Calculations on As2SSe3Sr [#1] (P1 chemical order, 36% hetero-pairs) with DFT-PBEsol yield an energy relative to the P1 order with 54% unlike pairs of 17.82 meV/atom.